Simulation summary

## tetragonal TiBeH (P4/nmm, no. 129)
r2SCAN results
volume: 9.2 Å³ per atom